DFT results

| Crystal | Space group | Theory | Result | experiment |
|---|---|---|---|---|
| CoZrGe₃ | Pbcm | r²SCAN | convex hull distance ΔE_hull 24 meV per atom; cohesive energy 4.81 eV/atom; electronic density of states at the Fermi level N(E_F) 0.43 per eV per atom; Sommerfeld parameter γ from the bare DOS at E_F 5.05 mJ/(mol K²); volumetric mass density 7.53 g/cm³ | - |
| Ga₁₀PdLa₂ | I4/mmm | r²SCAN | convex hull distance ΔE_hull 0.0 meV per atom; cohesive energy 3.69 eV/atom; electronic density of states at the Fermi level N(E_F) 0.24 per eV per atom; Sommerfeld parameter γ from the bare DOS at E_F 7.3 mJ/(mol K²); volumetric mass density 7.07 g/cm³ | - |
| In₃Zr₅Sc | P6₃/mcm | r²SCAN | convex hull distance ΔE_hull 25 meV per atom; cohesive energy 4.76 eV/atom; electronic density of states at the Fermi level N(E_F) 0.82 per eV per atom; Sommerfeld parameter γ from the bare DOS at E_F 17.37 mJ/(mol K²); volumetric mass density 6.94 g/cm³ | - |
| Ti4Mn2Ga3C3 | C2/c | r²SCAN | convex hull distance ΔE_hull 100 meV per atom; cohesive energy 5.32 eV/atom; electronic density of states at the Fermi level N(E_F) 0.40 per eV per atom; Sommerfeld parameter γ from the bare DOS at E_F 11.3 mJ/(mol K²); volumetric mass density 5.88 g/cm³ | - |
| PtSr₂LiN₂ | Pmmm | r²SCAN | convex hull distance ΔE_hull 0.0 meV per atom; cohesive energy 4.13 eV/atom; electronic density of states at the Fermi level N(E_F) 0.15 per eV per atom; Sommerfeld parameter γ from the bare DOS at E_F 2.16 mJ/(mol K²); volumetric mass density 6.02 g/cm³; formation energy with SOC -0.726 eV/atom | - |
| Sr3InTi2O9 | P-3m1 | r²SCAN | convex hull distance ΔE_hull 78 meV per atom; cohesive energy 5.80 eV/atom; electronic density of states at the Fermi level N(E_F) 0.31 per eV per atom; Sommerfeld parameter γ from the bare DOS at E_F 10.9 mJ/(mol K²); volumetric mass density 5.33 g/cm³ | - |
| Zn₅Ti₃ | Cmmm | r²SCAN | convex hull distance ΔE_hull 83 meV per atom; cohesive energy 2.88 eV/atom; electronic density of states at the Fermi level N(E_F) 0.55 per eV per atom; Sommerfeld parameter γ from the bare DOS at E_F 10.32 mJ/(mol K²); volumetric mass density 6.47 g/cm³ | - |
| Be₂Zr | P6/mmm | r²SCAN | convex hull distance ΔE_hull 23 meV per atom; cohesive energy 4.62 eV/atom; electronic density of states at the Fermi level N(E_F) 0.56 per eV per atom; Sommerfeld parameter γ from the bare DOS at E_F 3.96 mJ/(mol K²); volumetric mass density 4.43 g/cm³ | density = 4.429 g/cm³ (X-ray density) |
| Ir2HfIn | I4/mmm | r²SCAN | convex hull distance ΔE_hull 0.0 meV per atom; cohesive energy 6.51 eV/atom; electronic density of states at the Fermi level N(E_F) 0.21 per eV per atom; Sommerfeld parameter γ from the bare DOS at E_F 2.00 mJ/(mol K²); volumetric mass density 16.7 g/cm³; formation energy with SOC -0.745 eV/atom | - |
| Ga₃Ir₂La₃ | Cmcm | r²SCAN | convex hull distance ΔE_hull 35 meV per atom; cohesive energy 5.12 eV/atom; electronic density of states at the Fermi level N(E_F) 0.72 per eV per atom; Sommerfeld parameter γ from the bare DOS at E_F 13.68 mJ/(mol K²); volumetric mass density 9.10 g/cm³; formation energy with SOC -0.801 eV/atom | - |
| Zn₆NiMn | P4/mmm | r²SCAN | convex hull distance ΔE_hull 27 meV per atom; cohesive energy 2.22 eV/atom; electronic density of states at the Fermi level N(E_F) 0.36 per eV per atom; Sommerfeld parameter γ from the bare DOS at E_F 6.80 mJ/(mol K²); volumetric mass density 7.95 g/cm³ | - |
| VTe₂ | P6̄m2 | r2SCAN+rVV10 | convex hull distance ΔE_hull 138 meV per atom; cohesive energy 3.72 eV/atom; electronic density of states at the Fermi level N(E_F) 0.19 per eV per atom; Sommerfeld parameter γ from the bare DOS at E_F 1.35 mJ/(mol K²); volumetric mass density 6.52 g/cm³; formation energy with SOC -0.404 eV/atom | - |
| In₈Ni₆Mg | R3̄ | r²SCAN | convex hull distance ΔE_hull 0.0 meV per atom; cohesive energy 3.48 eV/atom; electronic density of states at the Fermi level N(E_F) 0.33 per eV per atom; Sommerfeld parameter γ from the bare DOS at E_F 11.7 mJ/(mol K²); volumetric mass density 8.22 g/cm³ | - |
| Y₄SiCBi | Cmcm | r²SCAN | convex hull distance ΔE_hull 41 meV per atom; cohesive energy 5.17 eV/atom; electronic density of states at the Fermi level N(E_F) 0.55 per eV per atom; Sommerfeld parameter γ from the bare DOS at E_F 9.03 mJ/(mol K²); volumetric mass density 5.71 g/cm³; formation energy with SOC -0.724 eV/atom | - |
| GaFe₅ | C2/m | r²SCAN | convex hull distance ΔE_hull 0.0 meV per atom; cohesive energy 4.45 eV/atom; electronic density of states at the Fermi level N(E_F) 0.47 per eV per atom; Sommerfeld parameter γ from the bare DOS at E_F 6.66 mJ/(mol K²); volumetric mass density 8.07 g/cm³ | - |
| PdCu5 | Amm2 | r²SCAN | convex hull distance ΔE_hull 37 meV per atom; cohesive energy 3.96 eV/atom; electronic density of states at the Fermi level N(E_F) 0.31 per eV per atom; Sommerfeld parameter γ from the bare DOS at E_F 4.32 mJ/(mol K²); volumetric mass density 9.67 g/cm³ | - |
| Au₄Sr₅Ge | P4/mmm | r²SCAN | convex hull distance ΔE_hull 82 meV per atom; cohesive energy 3.37 eV/atom; electronic density of states at the Fermi level N(E_F) 0.59 per eV per atom; Sommerfeld parameter γ from the bare DOS at E_F 13.9 mJ/(mol K²); volumetric mass density 7.76 g/cm³; formation energy with SOC -0.712 eV/atom | - |
| Ag₅Sr₆ | Immm | r²SCAN | convex hull distance ΔE_hull 69 meV per atom; cohesive energy 2.48 eV/atom; electronic density of states at the Fermi level N(E_F) 0.85 per eV per atom; Sommerfeld parameter γ from the bare DOS at E_F 22.1 mJ/(mol K²); volumetric mass density 4.97 g/cm³ | - |
| Al₃GaTi₂ | Cmmm | r²SCAN | convex hull distance ΔE_hull 1 meV per atom; cohesive energy 4.31 eV/atom; electronic density of states at the Fermi level N(E_F) 0.40 per eV per atom; Sommerfeld parameter γ from the bare DOS at E_F 5.70 mJ/(mol K²); volumetric mass density 4.36 g/cm³ | - |
| Pd₄Zr₃Ge₂Si₂ | Immm | r²SCAN | convex hull distance ΔE_hull 15 meV per atom; cohesive energy 5.49 eV/atom; electronic density of states at the Fermi level N(E_F) 0.15 per eV per atom; Sommerfeld parameter γ from the bare DOS at E_F 3.8 mJ/(mol K²); volumetric mass density 8.23 g/cm³ | - |
| V6PtSb | Pm-3 | r²SCAN | convex hull distance ΔE_hull 63 meV per atom; cohesive energy 4.85 eV/atom; electronic density of states at the Fermi level N(E_F) 0.98 per eV per atom; Sommerfeld parameter γ from the bare DOS at E_F 18.48 mJ/(mol K²); volumetric mass density 8.98 g/cm³; formation energy with SOC -0.327 eV/atom | - |
| AgCe₃Cs₄S₈ | R3̄m | r2SCAN+rVV10 | convex hull distance ΔE_hull 63 meV per atom; cohesive energy 4.48 eV/atom; electronic density of states at the Fermi level N(E_F) 0.92 per eV per atom; Sommerfeld parameter γ from the bare DOS at E_F 34.6 mJ/(mol K²); volumetric mass density 4.61 g/cm³ | - |
| ZnAgSrSi₂ | I4̄m2 | r²SCAN | convex hull distance ΔE_hull 0.0 meV per atom; cohesive energy 3.44 eV/atom; electronic density of states at the Fermi level N(E_F) 0.22 per eV per atom; Sommerfeld parameter γ from the bare DOS at E_F 2.55 mJ/(mol K²); volumetric mass density 5.38 g/cm³ | - |
| InCu₂Ti₂ | P4/mbm | r²SCAN | convex hull distance ΔE_hull 34 meV per atom; cohesive energy 4.10 eV/atom; electronic density of states at the Fermi level N(E_F) 0.25 per eV per atom; Sommerfeld parameter γ from the bare DOS at E_F 2.90 mJ/(mol K²); volumetric mass density 7.19 g/cm³ | - |
| LaCoRh2Ga4 | R-3m | r²SCAN | convex hull distance ΔE_hull 75 meV per atom; cohesive energy 4.48 eV/atom; electronic density of states at the Fermi level N(E_F) 0.43 per eV per atom; Sommerfeld parameter γ from the bare DOS at E_F 8.08 mJ/(mol K²); volumetric mass density 8.38 g/cm³ | - |
| Bi₃IrBa | Pmn2₁ | r2SCAN+rVV10 | convex hull distance ΔE_hull 108 meV per atom; cohesive energy 3.89 eV/atom; electronic density of states at the Fermi level N(E_F) 0.58 per eV per atom; Sommerfeld parameter γ from the bare DOS at E_F 6.80 mJ/(mol K²); volumetric mass density 10.6 g/cm³; formation energy with SOC -0.367 eV/atom | - |
| Co₂Fe₃SnP₆O₂₄ | P1 | r2SCAN+U | convex hull distance ΔE_hull 46 meV per atom; electronic density of states at the Fermi level N(E_F) 0.23 per eV per atom; Sommerfeld parameter γ from the bare DOS at E_F 19.4 mJ/(mol K²); volumetric mass density 3.70 g/cm³; formation energy with SOC -2.122 eV/atom | - |
| Sc₃As₂Te | P6₃/mmc | r²SCAN | convex hull distance ΔE_hull 0.0 meV per atom; cohesive energy 4.92 eV/atom; electronic density of states at the Fermi level N(E_F) 0.30 per eV per atom; Sommerfeld parameter γ from the bare DOS at E_F 4.20 mJ/(mol K²); volumetric mass density 5.18 g/cm³; formation energy with SOC -1.573 eV/atom | - |
| Ru₂Ca | P6₃/mmc | r²SCAN | convex hull distance ΔE_hull 67 meV per atom; cohesive energy 4.82 eV/atom; electronic density of states at the Fermi level N(E_F) 1.14 per eV per atom; Sommerfeld parameter γ from the bare DOS at E_F 8.04 mJ/(mol K²); volumetric mass density 7.62 g/cm³ | - |
| LiIrB | Fddd | r²SCAN | convex hull distance ΔE_hull 0.0 meV per atom; cohesive energy 5.54 eV/atom; electronic density of states at the Fermi level N(E_F) 0.09 per eV per atom; Sommerfeld parameter γ from the bare DOS at E_F 0.63 mJ/(mol K²); volumetric mass density 9.49 g/cm³; formation energy with SOC -0.559 eV/atom | - |
| Ba3AuBi3 | Imm2 | r2SCAN+rVV10 | convex hull distance ΔE_hull 114 meV per atom; cohesive energy 3.50 eV/atom; electronic density of states at the Fermi level N(E_F) 0.13 per eV per atom; Sommerfeld parameter γ from the bare DOS at E_F 2.10 mJ/(mol K²); volumetric mass density 7.71 g/cm³; formation energy with SOC -0.908 eV/atom | - |
| ZnCeSi | P6̄m2 | r²SCAN | convex hull distance ΔE_hull 18 meV per atom; cohesive energy 4.03 eV/atom; electronic density of states at the Fermi level N(E_F) 0.83 per eV per atom; Sommerfeld parameter γ from the bare DOS at E_F 5.85 mJ/(mol K²); volumetric mass density 5.99 g/cm³ | - |